Task: estimate the r²SCAN+rVV10 result for a K$_2$O (110) (Fm$\bar{3}$m)/Ca$_4$As$_2$O (001) (I4/mmm) junction, lattice match 2.
Answer: ideal work of separation 0.991 J/m2, shortest film–substrate distance 2.12 Å and interface dipole barrier -2.76 eV